Computed values

Crystal; Symmetry; Theory; Unit-cell volume (12 atoms) [Å³]; Volume per atom [Å³]
TiPtS3Se; Cm; MACE-MPA-0+D3(BJ) (machine-learned potential); 231.1; 19.26